We ran r²SCAN on MnRuIr4 (Pmmm) and found that its energy above the convex hull is 52 meV/atom, its atomisation energy per atom is 6.47 eV atom⁻¹, its electronic density of states at the Fermi level N(E$_F$) is 0.89 per eV per atom, its band-structure Sommerfeld coefficient γ$_{band}$ is 12.66 mJ/(mol K²), its calculated density is 18.41 g/cc and its formation energy per atom including spin-orbit coupling is -0.143 eV atom⁻¹.

We ran r²SCAN on AsNiZr (P6$_3$/mmc) and found that its energy above the convex hull is 0.0 meV/atom, its atomisation energy per atom is 5.39 eV atom⁻¹, its electronic density of states at the Fermi level N(E$_F$) is 0.09 per eV per atom, its band-structure Sommerfeld coefficient γ$_{band}$ is 0.66 mJ/(mol K²) and its calculated density is 7.83 g/cc.

When La5Sb4S (Immm) is calculated with r2SCAN+rVV10, the energy above the convex hull is 25 meV/atom, the atomisation energy per atom is 5.22 eV atom⁻¹, the electronic density of states at the Fermi level N(E$_F$) is 0.28 per eV per atom, the band-structure Sommerfeld coefficient γ$_{band}$ is 6.5 mJ/(mol K²), the calculated density is 6.12 g/cc and the formation energy per atom including spin-orbit coupling is -1.688 eV atom⁻¹.

When Ga$_2$LaNi$_4$Sc (P-6m2) is calculated with r²SCAN, the energy above the convex hull is 42 meV/atom, the atomisation energy per atom is 4.55 eV atom⁻¹, the electronic density of states at the Fermi level N(E$_F$) is 0.53 per eV per atom, the band-structure Sommerfeld coefficient γ$_{band}$ is 9.92 mJ/(mol K²) and the calculated density is 7.17 g/cc.

We ran r²SCAN on EuNaSnTl (F-43m) and found that its energy above the convex hull is 24 meV/atom, its atomisation energy per atom is 2.61 eV atom⁻¹, its electronic density of states at the Fermi level N(E$_F$) is 0.12 per eV per atom, its band-structure Sommerfeld coefficient γ$_{band}$ is 1.12 mJ/(mol K²), its calculated density is 7.23 g/cc and its formation energy per atom including spin-orbit coupling is -0.476 eV atom⁻¹.

When AlAu$_4$Ca (Cmcm) is calculated with r²SCAN, the energy above the convex hull is 80 meV/atom, the atomisation energy per atom is 3.75 eV atom⁻¹, the electronic density of states at the Fermi level N(E$_F$) is 0.27 per eV per atom, the band-structure Sommerfeld coefficient γ$_{band}$ is 3.84 mJ/(mol K²), the calculated density is 12.17 g/cc and the formation energy per atom including spin-orbit coupling is -0.528 eV atom⁻¹.

When Ag$_2$InSc$_2$ (P4/mbm) is calculated with r²SCAN, the energy above the convex hull is 49 meV/atom, the atomisation energy per atom is 3.59 eV atom⁻¹, the electronic density of states at the Fermi level N(E$_F$) is 0.63 per eV per atom, the band-structure Sommerfeld coefficient γ$_{band}$ is 7.45 mJ/(mol K²) and the calculated density is 6.79 g/cc.

When Ga$_5$MnNi$_6$ (Cmmm) is calculated with r²SCAN, the energy above the convex hull is 31 meV/atom, the atomisation energy per atom is 4.15 eV atom⁻¹, the electronic density of states at the Fermi level N(E$_F$) is 0.44 per eV per atom, the band-structure Sommerfeld coefficient γ$_{band}$ is 12.5 mJ/(mol K²) and the calculated density is 8.73 g/cc.

When TaRh6Sn (P4/mmm) is calculated with r²SCAN, the energy above the convex hull is 0.0 meV/atom, the atomisation energy per atom is 5.97 eV atom⁻¹, the electronic density of states at the Fermi level N(E$_F$) is 0.52 per eV per atom, the band-structure Sommerfeld coefficient γ$_{band}$ is 9.84 mJ/(mol K²), the calculated density is 12.88 g/cc and the formation energy per atom including spin-orbit coupling is -0.485 eV atom⁻¹.

We ran r²SCAN on B$_4$MnVW$_2$ (Pmm2) and found that its energy above the convex hull is 18 meV/atom, its atomisation energy per atom is 6.63 eV atom⁻¹, its electronic density of states at the Fermi level N(E$_F$) is 0.33 per eV per atom, its band-structure Sommerfeld coefficient γ$_{band}$ is 6.24 mJ/(mol K²), its calculated density is 11.15 g/cc and its formation energy per atom including spin-orbit coupling is -0.538 eV atom⁻¹.

When AgBr$_8$Cd$_3$ (C2/m) is calculated with r2SCAN+rVV10, the energy above the convex hull is 18 meV/atom, the atomisation energy per atom is 2.43 eV atom⁻¹, the electronic density of states at the Fermi level N(E$_F$) is 0.14 per eV per atom, the band-structure Sommerfeld coefficient γ$_{band}$ is 3.8 mJ/(mol K²) and the calculated density is 5.31 g/cc.

We ran r²SCAN on Au$_3$CuLa$_2$Sn$_4$ (P-4m2) and found that its energy above the convex hull is 8 meV/atom, its atomisation energy per atom is 4.13 eV atom⁻¹, its electronic density of states at the Fermi level N(E$_F$) is 0.40 per eV per atom, its band-structure Sommerfeld coefficient γ$_{band}$ is 9.4 mJ/(mol K²), its calculated density is 9.80 g/cc and its formation energy per atom including spin-orbit coupling is -0.631 eV atom⁻¹.

We ran r²SCAN on MoSiY (Pnma) and found that its energy above the convex hull is 45 meV/atom, its atomisation energy per atom is 5.36 eV atom⁻¹, its electronic density of states at the Fermi level N(E$_F$) is 0.52 per eV per atom, its band-structure Sommerfeld coefficient γ$_{band}$ is 3.72 mJ/(mol K²) and its calculated density is 6.15 g/cc.

When MgPdRhSb (F-43m) is calculated with r²SCAN, the energy above the convex hull is 109 meV/atom, the atomisation energy per atom is 3.97 eV atom⁻¹, the electronic density of states at the Fermi level N(E$_F$) is 0.60 per eV per atom, the band-structure Sommerfeld coefficient γ$_{band}$ is 5.68 mJ/(mol K²), the calculated density is 9.03 g/cc and the formation energy per atom including spin-orbit coupling is -0.514 eV atom⁻¹.

We ran r²SCAN on Ag$_2$CuGaS$_4$ (I-4) and found that its energy above the convex hull is 71 meV/atom, its atomisation energy per atom is 3.38 eV atom⁻¹, its electronic density of states at the Fermi level N(E$_F$) is 0.81 per eV per atom, its band-structure Sommerfeld coefficient γ$_{band}$ is 15.28 mJ/(mol K²) and its calculated density is 4.81 g/cc.

We ran r²SCAN on Al$_3$La$_2$Mn (P6$_3$/mmc) and found that its energy above the convex hull is 0.0 meV/atom, its atomisation energy per atom is 4.09 eV atom⁻¹, its electronic density of states at the Fermi level N(E$_F$) is 0.48 per eV per atom, its band-structure Sommerfeld coefficient γ$_{band}$ is 6.84 mJ/(mol K²) and its calculated density is 5.12 g/cc.

We ran r²SCAN on Ta7Fe3B8 (P6/mmm) and found that its energy above the convex hull is 0.0 meV/atom, its atomisation energy per atom is 7.36 eV atom⁻¹, its electronic density of states at the Fermi level N(E$_F$) is 0.23 per eV per atom, its band-structure Sommerfeld coefficient γ$_{band}$ is 9.7 mJ/(mol K²), its calculated density is 12.9 g/cc and its formation energy per atom including spin-orbit coupling is -0.739 eV atom⁻¹.

We ran r²SCAN on In$_3$Ir$_2$Ti$_2$Zr (Amm2) and found that its energy above the convex hull is 24 meV/atom, its atomisation energy per atom is 5.19 eV atom⁻¹, its electronic density of states at the Fermi level N(E$_F$) is 0.26 per eV per atom, its band-structure Sommerfeld coefficient γ$_{band}$ is 4.96 mJ/(mol K²), its calculated density is 10.27 g/cc and its formation energy per atom including spin-orbit coupling is -0.631 eV atom⁻¹.

We ran r²SCAN on CuPt$_2$Rh$_3$ (C2/m) and found that its energy above the convex hull is 64 meV/atom, its atomisation energy per atom is 5.28 eV atom⁻¹, its electronic density of states at the Fermi level N(E$_F$) is 1.17 per eV per atom, its band-structure Sommerfeld coefficient γ$_{band}$ is 16.50 mJ/(mol K²), its calculated density is 15.03 g/cc and its formation energy per atom including spin-orbit coupling is -0.016 eV atom⁻¹.

When Hf3V4Fe2 (P-1) is calculated with r²SCAN, the energy above the convex hull is 0.0 meV/atom, the atomisation energy per atom is 5.36 eV atom⁻¹, the electronic density of states at the Fermi level N(E$_F$) is 0.68 per eV per atom, the band-structure Sommerfeld coefficient γ$_{band}$ is 14.31 mJ/(mol K²), the calculated density is 10.12 g/cc and the formation energy per atom including spin-orbit coupling is -0.127 eV atom⁻¹.

We ran r²SCAN on LaRu$_2$Si$_4$Y (Pm) and found that its energy above the convex hull is 3 meV/atom, its atomisation energy per atom is 5.80 eV atom⁻¹, its electronic density of states at the Fermi level N(E$_F$) is 0.41 per eV per atom, its band-structure Sommerfeld coefficient γ$_{band}$ is 7.68 mJ/(mol K²) and its calculated density is 6.12 g/cc.

We ran r²SCAN on Ga$_2$Mg (P6/mmm) and found that its energy above the convex hull is 62 meV/atom, its atomisation energy per atom is 2.55 eV atom⁻¹, its electronic density of states at the Fermi level N(E$_F$) is 0.31 per eV per atom, its band-structure Sommerfeld coefficient γ$_{band}$ is 2.16 mJ/(mol K²) and its calculated density is 5.02 g/cc.

We ran r²SCAN on Al$_3$Co$_2$ (I4/mmm) and found that its energy above the convex hull is 19 meV/atom, its atomisation energy per atom is 4.50 eV atom⁻¹, its electronic density of states at the Fermi level N(E$_F$) is 0.24 per eV per atom, its band-structure Sommerfeld coefficient γ$_{band}$ is 2.85 mJ/(mol K²) and its calculated density is 5.42 g/cc.

When Sb$_8$Se$_3$ (R-3m) is calculated with r2SCAN+rVV10, the energy above the convex hull is 19 meV/atom, the atomisation energy per atom is 2.88 eV atom⁻¹, the electronic density of states at the Fermi level N(E$_F$) is 0.06 per eV per atom, the band-structure Sommerfeld coefficient γ$_{band}$ is 1.5 mJ/(mol K²), the calculated density is 6.25 g/cc and the formation energy per atom including spin-orbit coupling is -0.109 eV atom⁻¹.